[r2SCAN with HSE06 band edges] KAsF6 (No. 166), Si substituting for As (remark: further charges may be stable): unpaired electrons (charge 0) = 1, unpaired electrons (charge -1) = 0.00
[r2SCAN+rVV10 with HSE06 band edges] InSe3 (P1), As on Se's site, site 1a at 0.98 0.73 0.35 (remark: further charges may be stable): unpaired electrons (charge 0) = 1, unpaired electrons (charge -1) = 0.00
[r2SCAN+rVV10 with HSE06 band edges] Ga2TeSe2 (I41md), interstitial Se (remark: further charges may be stable): unpaired electrons (charge +1) = 1, unpaired electrons (charge 0) = 0.00, unpaired electrons (charge -2) = 0.00
[r2SCAN with HSE06 band edges] BiTa7O19 (P-6c2), Ti on Ta's site, site 12l at 0.03 0.33 0.16: unpaired electrons (charge +3) = 0.00, unpaired electrons (charge +2) = 1, unpaired electrons (charge +1) = 0.00, unpaired electrons (charge 0) = 1, unpaired electrons (charge -1) = 0.00
[r2SCAN with HSE06 band edges] AgZn2GaO4 (I-42m), Ag vacancy (remark: further charges may be stable): unpaired electrons (charge 0) = 1, unpaired electrons (charge -1) = 0.00
[r2SCAN with HSE06 band edges] Cu2ZnSiTe2S2 (No. 5), Si vacancy: unpaired electrons (charge +2) = 0.00, unpaired electrons (charge +1) = 1, unpaired electrons (charge 0) = 0.00, unpaired electrons (charge -1) = 3, unpaired electrons (charge -2) = 2, unpaired electrons (charge -3) = 1
[r2SCAN+rVV10 with HSE06 band edges] CuAu-type InGaAs2, native As interstitial: unpaired electrons (charge +1) = 0.00, unpaired electrons (charge 0) = 1
[r2SCAN+rVV10 with HSE06 band edges] TiF4 (No. 62), interstitial Li (remark: further charges may be stable): unpaired electrons (charge +1) = 0.00, unpaired electrons (charge 0) = 1
[r2SCAN with HSE06 band edges] MgZn2N2 (No. 164), Zn antisite on the N site (remark: further charges may be stable): unpaired electrons (charge +3) = 0.00, unpaired electrons (charge +2) = 1
[r2SCAN with HSE06 band edges] Lu2Ti4O11 (C2/c), Al on Ti's site, site 8f at 0.03 0.48 0.4 (remark: further charges may be stable): unpaired electrons (charge +2) = 1, unpaired electrons (charge 0) = 1, unpaired electrons (charge -1) = 0.00
[r2SCAN with HSE06 band edges] MgGeP2 (I-42d), Li on Mg's site (remark: further charges may be stable): unpaired electrons (charge 0) = 1, unpaired electrons (charge -1) = 0.00
[r2SCAN with HSE06 band edges] BeGeN2 (No. 122), Be vacancy: unpaired electrons (charge +3) = 1, unpaired electrons (charge +2) = 0.00, unpaired electrons (charge +1) = 3, unpaired electrons (charge 0) = 2, unpaired electrons (charge -1) = 1, unpaired electrons (charge -2) = 0.00
[r2SCAN with HSE06 band edges] LuY3O6 (C2), O vacancy, site 4c at 0.14 0.38 0.26: unpaired electrons (charge +2) = 0.00, unpaired electrons (charge +1) = 1, unpaired electrons (charge 0) = 0.00, unpaired electrons (charge -1) = 1
[r2SCAN with HSE06 band edges] T-YTaO4 (I41/a), N on O's site (remark: further charges may be stable): unpaired electrons (charge +3) = 0.00, unpaired electrons (charge +2) = 1, unpaired electrons (charge 0) = 1, unpaired electrons (charge -1) = 0.00
[r2SCAN with HSE06 band edges] post-perovskite MgGeO3 (No. 63), interstitial H (remark: further charges may be stable): unpaired electrons (charge +1) = 0.00, unpaired electrons (charge 0) = 1
[r2SCAN with HSE06 band edges] Li7NbO6 (No. 146), vanadium substituting for Li, 9b position, fractional coordinates 0.01, 0.39, 0.46 (remark: The perfect crystal gains by a distortion that a defect or a carrier set off in another calculation, so it is probably unstable at 0 K, and these numbers are for the undistorted form): unpaired electrons (charge +4) = 0.00, unpaired electrons (charge +3) = 1, unpaired electrons (charge +2) = 2, unpaired electrons (charge 0) = 2, unpaired electrons (charge -1) = 3